DFT results

PET-MAD-S 1.6 (machine-learned potential) predicts that Ge5HfN8 (R-3m) has a volume of the conventional unit cell (hexagonal axes) of 440.4 Å³ and a number of atoms in the cell of 42. vdW-DF-C09 predicts that Ba2NbPbO6 (P4/mmm) has a unit cell volume (10 atoms) of 153.9 Å³. rev-vdW-DF2 predicts that HgF (I4/mmm) has a unit cell volume of 150.2 Å³ and a number of atoms in the cell of 8. r2SCAN+rVV10 predicts that VFe2Se3 (P21/m) has a unit cell volume of 242.2 Å³ and a number of atoms in the cell of 12. BEEF-vdW predicts that Pt2ZrS2Te4 (P3m1) has a unit cell volume of 236.0 Å³ and a number of formula units Z of 1. r2SCAN gives ThAlF7 (P21) a conventional cell volume (Z = 2) of 252.5 Å³. optB88-vdW gives BiSn2SbSe6 (R3) a unit cell volume (hexagonal axes, Z = 3) of 901.5 Å³. PBEsol predicts that Pd2WTa (P4mm) has a unit cell volume (4 atoms) of 62.38 Å³ and a volume per atom of 15.60 Å³. HSE12s predicts that AlB2SbAs2 (Cm) (remark: doubtful: it relaxed to a cell whose proportions differ from the given one's by over 8%) has a unit cell volume (Z = 2) of 213.5 Å³. WC predicts that InMgIBrCl (Pmmm) has a unit-cell volume of 146.8 Å³, a number of atoms in the cell of 5 and a volume per atom of 29.37 Å³. SevenNet-0 (machine-learned potential) predicts that Mn2GeSe4 (I-42m) (remark: not the ground state) has a unit cell volume of 381.3 Å³, a number of formula units Z of 2 and a volume per atom of 27.23 Å³. PBEsol predicts that C54 TiSi2 (Fddd) has a unit-cell volume (24 atoms) of 332.4 Å³. r2SCAN+rVV10 predicts that vanthoffite-type Na6FeS4O16 has a cell volume (54 atoms) of 651.8 Å³ and a volume per atom of 12.07 Å³. r2SCAN+rVV10 predicts that Ni4Th4Na (Pmmn) has a volume of the conventional unit cell of 411.8 Å³ and a number of formula units Z of 2. MACE-MPA-0 (machine-learned potential) predicts that FeCrSi2 (Fm-3m) has a volume of the unit cell of 178.3 Å³ and a number of atoms in the cell of 16. r2SCAN gives W2ReC3 (P-62c) a conventional cell volume (12 atoms) of 122.9 Å³.